{"formula": "Sc2(CN2)3", "sg": "R-3c", "case": "H(i) center, optimal growth conditions for forming the defect", "xc": "r2SCAN with HSE06 band edges", "defect formation energy of the +1 charge state for EF at the valence band edge [eV]": -1.14, "defect formation energy of the -1 charge state for EF at the valence band edge [eV]": 4.52}
{"formula": "Cs3Au2Br", "sg": "P4/mmm", "xc": "r²SCAN", "formation energy [eV atom⁻¹]": -0.91}
{"formula": "Sc2Pd8P", "sg": "Immm", "xc": "r²SCAN", "imaginary part of the interband dielectric function at 0.5 eV": 54, "imaginary part of the interband dielectric function at 0.75 eV": 31, "imaginary part of the interband dielectric function at 1 eV": 25, "imaginary part of the interband dielectric function at 1.25 eV": 24, "imaginary part of the interband dielectric function at 1.5 eV": 19, "imaginary part of the interband dielectric function at 2 eV": 19}
{"formula": "AlVO3", "sg": "R-3", "xc": "r2SCAN+U", "lowest optical phonon frequency at Γ [cm^-1]": 245}
{"formula": "Ca2ZnGe", "sg": "P21/m", "xc": "r²SCAN", "remark": "metallic, and in good metals electrons carry most of the heat", "B/G": 1.34, "longitudinal wave speed cL [km s⁻¹]": 4.90, "transverse sound velocity [km s⁻¹]": 3.00, "vm [km s⁻¹]": 3.31, "Debye temperature [K]": 337, "minimum lattice contribution to the thermal conductivity [W/(m K)]": 0.71}
{"formula": "Ta5B6", "sg": "Cmmm", "xc": "r²SCAN", "Ta a-axis RMS displacement at 298 K [angstrom]": 0.041, "rms displacement of Ta along the b axis at 298 K [angstrom]": 0.041, "Ta c-axis RMS displacement at 298 K [angstrom]": 0.043, "B a-axis RMS displacement at 298 K [angstrom]": 0.058, "rms displacement of B along the b axis at 298 K [angstrom]": 0.061, "B c-axis RMS displacement at 298 K [angstrom]": 0.059}
{"formula": "ordered Cd0.8Hg0.2Te0.4Se0.6", "sg": "Cm", "case": "+3% (100) biaxial strain, out-of-plane dimension fixed", "xc": "mBEEF", "remark": "doubtful: the gap is so narrow that the bands may be crossed or inverted", "calculated minimum direct band gap [eV]": 0.103}
{"formula": "2H delafossite CuAlO2", "case": "uniaxial strain ∥ [11-20]: +1.6%", "xc": "HSE", "calculated band gap [eV]": 3.47}
{"formula": "Cu5Zn7Ga", "sg": "Imm2", "xc": "r²SCAN", "density of states at the Fermi level [per eV per atom]": 0.18}
{"formula": "La2Pd4Ge3Si", "sg": "P-4m2", "xc": "r²SCAN", "unscreened Drude ħω_p [eV]": 4.59, "unscreened plasma energy (minimum over polarisation directions) [eV]": 3.15, "energy of the lowest-lying plasmon [eV]": 12.81, "localized surface plasmon resonance quality factor −ε1/ε2 at 633 nm": 0.32, "fraction of incident sunlight absorbed by an opaque specimen [%]": 41, "visible transmittance T_vis at a film thickness of 10 nm [%]": 36}
{"formula": "LiCaN", "sg": "Pnma", "xc": "r²SCAN", "net spin moment [μB/atom]": 0.00}
{"formula": "C6H4BO2Cl", "sg": "C2/c", "xc": "r2SCAN+rVV10", "average Bader volume of C [Å^3]": 10.0, "average Bader volume of H [Å^3]": 6.4, "average Bader volume of B [Å^3]": 2.1, "average Bader volume of O [Å^3]": 16.1, "average Bader volume of Cl [Å^3]": 32.7}
{"formula": "C4H4N4O2", "sg": "Pccn", "xc": "r2SCAN+rVV10", "energy above hull (E_hull) [meV atom⁻¹]": 386, "atomization energy per atom [eV atom⁻¹]": 4.76, "crystallographic density Dx [g/cc]": 1.66}
{"formula": "P2S7", "sg": "P-1", "case": "hole carriers", "xc": "r2SCAN + SOC", "Seebeck coefficient at 900 K and a carrier concentration of 1e+18 cm⁻³ [μV/K]": 752, "Seebeck coefficient at 900 K and a carrier concentration of 1e+19 cm⁻³ [μV/K]": 554, "Seebeck coefficient at 900 K and a carrier concentration of 1e+20 cm⁻³ [μV/K]": 356, "Seebeck coefficient at 900 K and a carrier concentration of 1e+21 cm⁻³ [μV/K]": 166}
{"formula": "Ta2VSi2", "sg": "P4/mbm", "xc": "r²SCAN", "shortest Si–Si distance [angstrom]": 2.38, "shortest Ta–Si bond length [angstrom]": 2.54, "shortest V–Si bond length [angstrom]": 2.54}
{"formula": "PdSeBr2", "sg": "P-1", "xc": "r2SCAN+rVV10 shifted to the HSE06 gap", "RI at 589 nm (vibration direction 34° from b)": 3.61, "principal refractive index at 589 nm (44° from a)": 3.80, "principal refractive index at 589 nm (53° from a)": 4.57}